Calculations on TiGeSi (space group No. 63) with r²SCAN yield a unit-cell volume of 182.2 Å³ and a number of formula units Z of 4.

Calculations on LaTiNO2 (space group No. 51) with PBEsol yield a volume of the unit cell of 121.1 Å³ and a number of atoms in the cell of 10.

Calculations on Al2GeSiO7 (space group Cm) with PBEsol yield a unit cell volume (22 atoms) of 231.1 Å³.

Calculations on Rb2CaZn2S4 (space group No. 12) with PBEsol yield a unit cell volume (18 atoms) of 437.2 Å³ and a volume per atom of 24.29 Å³.